Calculated properties

AgIr$_3$Y$_4$ in P4/mmm, tetragonal
functional: r²SCAN
shortest Y–Ir distance: 2.96 angstrom
shortest Y–Ag distance: 3.03 angstrom

InBa$_2$AsO in P2$_1$/m, monoclinic
functional: HSE06
calculated min. direct gap: 1.22 eV
calculated band gap with SOC: 1.01 eV

C10H11N3O4 in P-1
functional: r2SCAN+rVV10
electron mass 2° off the a-axis: 5.6 mₑ
effective electron mass at 9° to the b* axis: 23 mₑ

Ga$_3$MnZr$_3$Ge$_2$ in P$\bar{6}$2m, hexagonal
functional: r²SCAN
zirconium electric field gradient (V$_{zz}$): 2.36 ×10²¹ V/m²
EFG asymmetry parameter η at the Zr site: 0.59
magnitude of C$_Q$(Zr): 10.0 MHz
highest-frequency Zr NQR line: 2.84 MHz
manganese electric field gradient (V$_{zz}$): 1.69 ×10²¹ V/m²
EFG asymmetry parameter η at the Mn site: 0.19